First-principles data

PdSeO₃ homobilayer / r2SCAN+rVV10 (remark: this method failed a lab check: normal stiffness) / normal stiffness: 93.3 GPa/nm